Computed values

DFT-HSE06 run on Bi1 O8 P2 Y1 (I-4m2), nitrogen substituting for oxygen, Wyck. 8i, x/a = 0.17, y/b = 0, z/c = 0.66 finished: (0/+) thermodynamic transition level above the valence band edge = 0.96 eV, (0/+) thermodynamic transition level below the conduction band edge = 5.29 eV, (-/0) thermodynamic transition level above the valence band edge = 1.78 eV, (-/0) thermodynamic transition level below the conduction band edge = 4.46 eV
DFT-r2SCAN run on Cu6ZnSn (P-6m2) finished: formation enthalpy = 0.0 eV atom⁻¹
DFT-r2SCAN run on RhInSb (F-43m) finished: dip position in the reflection spectrum = 670 nm, reflectivity at the dip = 46 %
r2SCAN+U run on K2FeF5·H2O (C2/c) finished: magnitude of the H quadrupole coupling constant = 0.210 MHz, frequency of the uppermost H NQR line = 0.165 MHz